Computed values

Formula  Symmetry  System  Functional  Result
WSiC2  R3m  -0.8% uniaxial strain along [1-100]  DFT-LDA  calculated energy gap 0.00 eV
trigonal C1 Si1 Sn1  P-3m1, trigonal  -  hybrid DFT (HSE06)  softest optical mode frequency at q = 0 (negative if unstable) 82.10 1/cm